First-principles data

Calculations on BaMgIn<sub>3</sub> (space group I-4m2) (-0.5% biaxial strain parallel to (001)) with r2SCAN yield an atomic volume of 29 Å3/atom.
Calculations on RbKTl<sub>2</sub>Cl<sub>4</sub> (space group P2/m) with r2SCAN0 yield an atomic volume of 34 Å3/atom.
With r2SCAN, we obtain for SrPd<sub>5</sub>Bi<sub>2</sub> (space group Immm) an atomic volume of 21 Å3/atom.
With r2SCAN, we obtain for SrCuO (space group P4/nmm) an atomic volume of 16 Å3/atom.